First-principles data

Task: estimate the PBE+U result for Li2Ni2MnO6 (C2).
Answer: unit cell volume 211.9 Å³ and number of atoms in the cell 22

Task: estimate the hybrid DFT (HSE06) result for Ba2HfO4 (I4/mmm).
Answer: unit cell volume 233.4 Å³, number of atoms in the cell 14 and volume per atom 16.67 Å³

Q: What does DFT-PBEsol give for Ti2Pt3 (C2/m)?
A: The unit cell volume (10 atoms) is 150.6 Å³.

Task: estimate the DFT-PBE result for Li2(N3)Br (Ibam).
Answer: unit cell volume 430.3 Å³ and number of formula units Z 4